compound & space group & system & theory & remark & result & experiment \\
\hline
Bi3SbSeTe5 & Pm, #6 & - & MACE-MPA-0+D3(BJ) (machine-learned potential) & - & mean atomic volume 32.4 Å^3/atom & - \\
Cr(NH3)3Br3 & P-1, #2 & - & DFT-HSE06 & - & calculated minimum direct energy gap 3.57 eV & - \\
NaY(PO4)F & C2/m, #12 & substitutional Cr on the Y site & r2SCAN with HSE06 band edges & further charges may be stable & no. of unpaired e⁻ (charge +1) 2; no. of unpaired e⁻ (charge 0) 3; no. of unpaired e⁻ (charge -1) 4; no. of unpaired e⁻ (charge -2) 5; no. of unpaired e⁻ (charge -3) 4 & - \\
UTiO5 & C2/c, #15 & - & DFT-r2SCAN & - & ⟨V_Bader⟩(U) 14.0 Å^3; ⟨V_Bader⟩(Ti) 6.9 Å^3; ⟨V_Bader⟩(O) 14.0 Å^3 & - \\
Zr2V3Si4 & P21/c, #14 & - & DFT-r2SCAN & - & ε_2 at 0.5 eV excluding the intraband (Drude) term 57; ε_2 at 0.75 eV excluding the intraband (Drude) term 50; ε_2 at 1 eV excluding the intraband (Drude) term 36; ε_2 at 1.25 eV excluding the intraband (Drude) term 28; ε_2 at 1.5 eV excluding the intraband (Drude) term 24; ε_2 at 2 eV excluding the intraband (Drude) term 18 & - \\
ZrOF2 & Pnna, #52 & - & DFT-HSE06 & - & calculated minimum direct energy gap 6.32 eV; calculated electronic band gap E_g with SOC included 6.32 eV & - \\
V2Rh5Si & Pbam, #55 & - & DFT-r2SCAN & - & ⟨V_Bader⟩(V) 9.1 Å^3; ⟨V_Bader⟩(Rh) 15.7 Å^3; ⟨V_Bader⟩(Si) 10.0 Å^3 & - \\
orthorhombic perovskite LaGaO3 & - & - & DFT-HSE06 & - & calculated E_gap 5.42 eV & band gap 4.4 eV (orthorhombic perovskite) \\
LiYGa4 & P-6m2, #187 & - & HSE06+SOC & - & intrinsic S_aa(300 K) -11 μV K⁻¹; intrinsic S_aa(600 K) -21 μV K⁻¹; intrinsic S_aa(900 K) -29 μV K⁻¹; Seebeck tensor component S_cc at room temperature without doping -22 μV K⁻¹; Seebeck tensor component S_cc at 600 K without doping -36 μV K⁻¹; Seebeck tensor component S_cc at 900 K without doping -43 μV K⁻¹ & - \\
Mg6CoO8 & Fm-3m & - & r2SCAN+U & - & largest sphere-integrated spin magnetic moment 1.05 Bohr magnetons & - \\
Rb2Bi2(SeO3)3F2 & Cm & F on O's site, site 2a at 0.94 0 0.42, in the growth that favours it most & r2SCAN with HSE06 band edges & further charges may be stable & defect formation energy E^f for a mid-gap Fermi level 0.98 eV & - \\
La3AsP & C2/m & - & HSE12 & - & mean atomic volume 32.9 Å^3/atom & - \\
AgAu2Zn2 & P4/mbm, #127 & - & DFT-r2SCAN & - & average net Bader charge per Ag atom 0.11 e; average net Bader charge per Au atom -0.64 e; average net Bader charge per Zn atom 0.58 e & - \\
CH8N4O4Te & P-1 & - & HSE06+D3(BJ) & - & calculated E_gap 4.48 eV & - \\
ordered MgSe0.8S0.2 & Immm, #71 & Mg interstitial & r2SCAN with HSE06 band edges & further charges may be stable & no. of unpaired e⁻ (charge +2) 0.00; no. of unpaired e⁻ (charge +1) 1 & - \\
Au2ZnBi & P21/m, #11 & - & DFT-r2SCAN & - & ħω_p (intraband, unscreened) 6.18 eV; minimum unscreened plasma energy over polarizations 5.83 eV; lowest-energy plasmon 11.44 eV; plasmonic quality factor −ε_1/ε_2 at 633 nm 0.51; solar absorptance at zero transmittance 28 %; light transmittance τ_v of a 10 nm layer 18 % & - \\